r²SCAN+D3(BJ)-ATM run on Y2MoNbSi2 (P-4m2, #115) (remark: another spin order may be lower) finished: magnetic moment = 1.24 μB/formula unit
r²SCAN+rVV10 run on TlLaZrS6 (Pmmm, #47) finished: net magnetic moment = 0.00 μB/formula unit
DFT-PBEsol run on Sc5Ge4 (Pnma, #62) finished: magnetic moment per formula unit = 0.00 μB
hybrid DFT (HSE06) run on PbUO4 (Pbcm) finished: total spin moment per formula unit = 0.00 μB
DFT-PBEsol run on NiCu (Pmmn) finished: magnetic moment = 0.23 μB/formula unit
DFT (r2SCAN) run on SrRh3As2 (C2/m) finished: total spin moment = 0.00 μB per formula unit
r²SCAN+rVV10 run on dicesium sulfide (Cs2S) (Fm-3m, #225) finished: total spin moment = 0.00 μB per formula unit
DFT (r2SCAN) run on Fe8B15C (P1, #1) finished: net magnetic moment per formula unit = 0.00 μB
DFT (r2SCAN) run on MgNi2B2O6 (Pnnm, #58) finished: net magnetic moment = 0.00 μB/formula unit
DFT (r2SCAN) run on CoNiAl2 (P4/mmm, #123) finished: magnetic moment per formula unit = 1.02 μB
HISS run on Cr2WRh9 (P-3m1) (remark: doubtful: the cell isn't fully relaxed; another spin order may be lower) finished: net magnetic moment = 5.08 μB/formula unit
DFT (r2SCAN) run on FeAuZn (P4/nmm, #129) (remark: other calculations of this phase find no net moment) finished: magnetic moment = 2.65 μB per formula unit